Cl3Nd3O6U [P63/m, hexagonal], 600 K by DFT-r2SCAN → median free path ℓ of the phonons that carry heat 4.7 nm, median velocity of the phonons responsible for heat conduction 2.3 km/s, median relaxation time τ of the heat carriers 2.3 ps
CrB-type YGe [Cmcm], at 600 K by DFT-r2SCAN → median free path ℓ of the phonons that carry heat 15 nm, median velocity of the phonons responsible for heat conduction 2.5 km/s, median relaxation time τ of the heat carriers 5.9 ps